{"formula": "rhombohedral Cs4PtP2", "sg": "R-3m", "xc": "r2SCAN+rVV10", "unit cell volume (hexagonal axes, Z = 3) [Å³]": 861.8, "volume per atom [Å³]": 41.04}
{"formula": "monoclinic Cs2SnSe3", "sg": "C2/m", "xc": "MS2", "cell volume V [Å³]": 992.9, "number of atoms in the cell": 24}